Calculated properties

According to r2SCAN meta-GGA, BaNd2ZnO5 (I4/mcm) has a volume of the conventional unit cell (36 atoms) of 529.9 Å³. At the r2SCAN+U level, Cr2 O9 P2 (Pnma, No. 62) shows a volume of the unit cell (52 atoms) of 643.2 Å³.